DFT results

According to r2SCAN+rVV10, ordered Hf₀.₅Zr₀.₅S₃ in Pm, monoclinic has an entropy of lattice vibrations at 50 K of 8.8 J/(mol K), an entropy of lattice vibrations at 100 K of 30.4 J/(mol K), an entropy of lattice vibrations at 200 K of 74.4 J/(mol K), an entropy of lattice vibrations at 298 K of 107.6 J/(mol K), an entropy of lattice vibrations at 600 K of 172.8 J/(mol K) and an entropy of lattice vibrations at 1000 K of 222.8 J/(mol K).
According to r²SCAN, La3Sn7 in Cmmm has an entropy of lattice vibrations at 50 K of 92 J/(mol K), an entropy of lattice vibrations at 100 K of 219 J/(mol K), an entropy of lattice vibrations at 200 K of 377 J/(mol K), an entropy of lattice vibrations at 298 K of 474 J/(mol K), an entropy of lattice vibrations at 600 K of 647 J/(mol K) and an entropy of lattice vibrations at 1000 K of 774 J/(mol K).
According to r2SCAN+U, Ca1 Fe1 O6 Te1 in P-31c, trigonal (remark: Force constants that were fitted to randomly displaced supercells do give a clearly imaginary mode, which these waves may have missed) has an entropy of lattice vibrations at 50 K of 9.0 J/(mol K), an entropy of lattice vibrations at 100 K of 36.9 J/(mol K), an entropy of lattice vibrations at 200 K of 102.6 J/(mol K), an entropy of lattice vibrations at 298 K of 162.0 J/(mol K), an entropy of lattice vibrations at 600 K of 294.3 J/(mol K) and an entropy of lattice vibrations at 1000 K of 403.2 J/(mol K).
At the r²SCAN level, BiAlRhO6 in P-31c shows an entropy of lattice vibrations at 50 K of 8.1 J/(mol K), an entropy of lattice vibrations at 100 K of 33.3 J/(mol K), an entropy of lattice vibrations at 200 K of 95.4 J/(mol K), an entropy of lattice vibrations at 298 K of 153.9 J/(mol K), an entropy of lattice vibrations at 600 K of 287.1 J/(mol K) and an entropy of lattice vibrations at 1000 K of 396.0 J/(mol K).
According to r²SCAN, garnet-type Ca₃In₂Si₃O₁₂ has an entropy of lattice vibrations at 50 K of 12 J/(mol K), an entropy of lattice vibrations at 100 K of 64 J/(mol K), an entropy of lattice vibrations at 200 K of 198 J/(mol K), an entropy of lattice vibrations at 298 K of 322 J/(mol K), an entropy of lattice vibrations at 600 K of 606 J/(mol K) and an entropy of lattice vibrations at 1000 K of 844 J/(mol K).
At the r2SCAN+rVV10 level, ordered Cd₀.₅Zn₀.₅Te₀.₅Se₀.₅ in Cc, monoclinic shows an entropy of lattice vibrations at 50 K of 15.2 J/(mol K), an entropy of lattice vibrations at 100 K of 35.6 J/(mol K), an entropy of lattice vibrations at 200 K of 64.8 J/(mol K), an entropy of lattice vibrations at 298 K of 83.6 J/(mol K), an entropy of lattice vibrations at 600 K of 117.8 J/(mol K) and an entropy of lattice vibrations at 1000 K of 143.2 J/(mol K).
At the r²SCAN level, Mg15 Si1 in P-6m2, hexagonal shows an entropy of lattice vibrations at 50 K of 34 J/(mol K), an entropy of lattice vibrations at 100 K of 142 J/(mol K), an entropy of lattice vibrations at 200 K of 349 J/(mol K), an entropy of lattice vibrations at 298 K of 493 J/(mol K), an entropy of lattice vibrations at 600 K of 762 J/(mol K) and an entropy of lattice vibrations at 1000 K of 963 J/(mol K).
At the r²SCAN level, Al3 Ba3 Ga2 in P6₃/mmc, hexagonal shows an entropy of lattice vibrations at 50 K of 56.8 J/(mol K), an entropy of lattice vibrations at 100 K of 136.8 J/(mol K), an entropy of lattice vibrations at 200 K of 252.0 J/(mol K), an entropy of lattice vibrations at 298 K of 326.4 J/(mol K), an entropy of lattice vibrations at 600 K of 463.2 J/(mol K) and an entropy of lattice vibrations at 1000 K of 564.0 J/(mol K).
At the r²SCAN level, SrCrTeO6 in P312 shows an entropy of lattice vibrations at 50 K of 13.5 J/(mol K), an entropy of lattice vibrations at 100 K of 44.1 J/(mol K), an entropy of lattice vibrations at 200 K of 110.7 J/(mol K), an entropy of lattice vibrations at 298 K of 169.2 J/(mol K), an entropy of lattice vibrations at 600 K of 300.6 J/(mol K) and an entropy of lattice vibrations at 1000 K of 408.6 J/(mol K).
At the r²SCAN level, Ge1 Hf2 in I4/mcm, tetragonal shows an entropy of lattice vibrations at 50 K of 9.9 J/(mol K), an entropy of lattice vibrations at 100 K of 36.6 J/(mol K), an entropy of lattice vibrations at 200 K of 78.6 J/(mol K), an entropy of lattice vibrations at 298 K of 106.5 J/(mol K), an entropy of lattice vibrations at 600 K of 157.5 J/(mol K) and an entropy of lattice vibrations at 1000 K of 195.6 J/(mol K).
According to r²SCAN, Bi4Si3O12 in I-43d has an entropy of lattice vibrations at 50 K of 44 J/(mol K), an entropy of lattice vibrations at 100 K of 129 J/(mol K), an entropy of lattice vibrations at 200 K of 283 J/(mol K), an entropy of lattice vibrations at 298 K of 408 J/(mol K), an entropy of lattice vibrations at 600 K of 680 J/(mol K) and an entropy of lattice vibrations at 1000 K of 906 J/(mol K).
At the r²SCAN level, AcTiAsO2 in Cmcm shows an entropy of lattice vibrations at 50 K of 12.0 J/(mol K), an entropy of lattice vibrations at 100 K of 41.5 J/(mol K), an entropy of lattice vibrations at 200 K of 96.0 J/(mol K), an entropy of lattice vibrations at 298 K of 136.5 J/(mol K), an entropy of lattice vibrations at 600 K of 217.5 J/(mol K) and an entropy of lattice vibrations at 1000 K of 279.5 J/(mol K).
According to r2SCAN+U, BaFe(SO4)2 in P-1 has an entropy of lattice vibrations at 50 K of 23 J/(mol K), an entropy of lattice vibrations at 100 K of 76 J/(mol K), an entropy of lattice vibrations at 200 K of 168 J/(mol K), an entropy of lattice vibrations at 298 K of 240 J/(mol K), an entropy of lattice vibrations at 600 K of 402 J/(mol K) and an entropy of lattice vibrations at 1000 K of 540 J/(mol K).
According to r2SCAN+rVV10, As1 In3 Se3 in Cm, monoclinic has an entropy of lattice vibrations at 50 K of 55.3 J/(mol K), an entropy of lattice vibrations at 100 K of 123.9 J/(mol K), an entropy of lattice vibrations at 200 K of 223.3 J/(mol K), an entropy of lattice vibrations at 298 K of 288.4 J/(mol K), an entropy of lattice vibrations at 600 K of 407.4 J/(mol K) and an entropy of lattice vibrations at 1000 K of 495.6 J/(mol K).
At the r²SCAN level, Al2 Ba3 N4 in C2/c, monoclinic shows an entropy of lattice vibrations at 50 K of 31.5 J/(mol K), an entropy of lattice vibrations at 100 K of 79.2 J/(mol K), an entropy of lattice vibrations at 200 K of 161.1 J/(mol K), an entropy of lattice vibrations at 298 K of 226.8 J/(mol K), an entropy of lattice vibrations at 600 K of 364.5 J/(mol K) and an entropy of lattice vibrations at 1000 K of 475.2 J/(mol K).
According to r2SCAN+U, Co1 F6 Pt1 in R-3, rhombohedral has an entropy of lattice vibrations at 50 K of 14.4 J/(mol K), an entropy of lattice vibrations at 100 K of 50.4 J/(mol K), an entropy of lattice vibrations at 200 K of 124.0 J/(mol K), an entropy of lattice vibrations at 298 K of 183.2 J/(mol K), an entropy of lattice vibrations at 600 K of 308.0 J/(mol K) and an entropy of lattice vibrations at 1000 K of 406.4 J/(mol K).